crystal	symmetry	system	experimental value	theory	remark	computed energy band gap [eV]
indium(III) chloride	R-3, no. 148	-	-	r²SCAN+rVV10	-	4.23
C9H13N5S2	P-1, no. 2	-	-	DFT-HSE06	-	3.85
SnPb5S6	P2/m, no. 10	external pressure of 1.5 GPa	-	DFT-HSE06	-	0.39
TaTiO4	I41md, no. 109	-	-	GW (G0W0@HSE06)	-	2.42
BaMg2MnH8	P-3m1	-	-	DFT-HSE06	-	2.84
TaVMo	Imma	+3.6% shear strain between [010] and [001]	-	DFT-HSE06	-	0.00
C10H22I2N10NiS2	P-1, no. 2	-	-	DFT-HSE06	-	4.95
Zr2CP	P63/mmc	-	-	DFT-r2SCAN	-	0.00
W2CuNdO8	P-1, no. 2	-	-	DFT-HSE06	4f levels left out	2.52
Al6Ti3Zr2Hf	C2/m, no. 12	-	-	DFT (LDA)	-	0.00
OsMnSi4	P4/mmm, no. 123	-	-	rSCAN	-	0.00
OsY4Cl4	C2/c, no. 15	-	-	DFT-HSE06	-	1.29
SrPdSn	P-62m	-	-	DFT-HSE06	-	0.00
Hf4Se5S	C2/m, no. 12	-	-	DFT-HSE06	-	0.00
defect chalcopyrite mercury gallium selenide	I-4, no. 82	-	band gap = 1.95 eV (single crystal, photoelectric measurements)	G0W0 with spin-orbit coupling	-	1.96
Zr2Sc4Ge3C3	C2/c, no. 15	-	-	DFT-r2SCAN	-	0.00